Simulation summary

Calculations on Be₃GePN₅ (space group P1) (temperature: 300) with Boltzmann equation in PET-MAD, on a structure that the potential relaxed and DFT didn't yield a ratio of coherences' conductivity κ_C to total lattice thermal conductivity at 300 K (Boltzmann equation, machine-learned force field) of 0.17 %, a 4-phonon scattering normalised by total scattering for heat-transporting modes at 300 K (phonon Boltzmann equation, MLFF) of 1.4 %, a Λ at κ_cum/κ_L = 0.5 (MLP-based phonon BTE, 300 K) of 194.6 nm, an a-axis lattice thermal conductivity at 300 K (BTE, machine-learned potential) of 67.79 W/m-K, a MLIP-based phonon thermal conductivity in the b direction at 300 K from Boltzmann transport theory of 59.51 W/m-K and a c-axis phonon thermal conductivity κ_ph at T = 300 K (Boltzmann transport equation, MLFF) of 63.63 W/m-K.
With Boltzmann equation in PET-MAD, on a structure that the potential relaxed and DFT didn't, we obtain for germanium monotelluride (space group P6₃mc) (temperature: 300) a ratio of coherences' conductivity κ_C to total lattice thermal conductivity at 300 K (Boltzmann equation, machine-learned force field) of 1.50 %, a 4-phonon scattering normalised by total scattering for heat-transporting modes at 300 K (phonon Boltzmann equation, MLFF) of 13.6 %, a Λ at κ_cum/κ_L = 0.5 (MLP-based phonon BTE, 300 K) of 34.3 nm, an a-axis lattice thermal conductivity at 300 K (BTE, machine-learned potential) of 5.42 W/m-K, a MLIP-based phonon thermal conductivity in the b direction at 300 K from Boltzmann transport theory of 5.42 W/m-K and a c-axis phonon thermal conductivity κ_ph at T = 300 K (Boltzmann transport equation, MLFF) of 0.42 W/m-K. Experiment gives GeTe (R3m) a thermal conductivity of 3 W/(m K) (1e+21 carriers per cm³, 300 K, lattice part, pristine, p-type) and a thermal conductivity of 4.4 W/(m K).
With Boltzmann equation in PET-MAD, on a structure that the potential relaxed and DFT didn't, we obtain for K3CdZn2P3 (space group Cmcm) (temperature: 300) a ratio of coherences' conductivity κ_C to total lattice thermal conductivity at 300 K (Boltzmann equation, machine-learned force field) of 5.56 %, a 4-phonon scattering normalised by total scattering for heat-transporting modes at 300 K (phonon Boltzmann equation, MLFF) of 12.7 %, a Λ at κ_cum/κ_L = 0.5 (MLP-based phonon BTE, 300 K) of 29.3 nm, an a-axis lattice thermal conductivity at 300 K (BTE, machine-learned potential) of 3.90 W/m-K, a MLIP-based phonon thermal conductivity in the b direction at 300 K from Boltzmann transport theory of 4.18 W/m-K and a c-axis phonon thermal conductivity κ_ph at T = 300 K (Boltzmann transport equation, MLFF) of 1.53 W/m-K.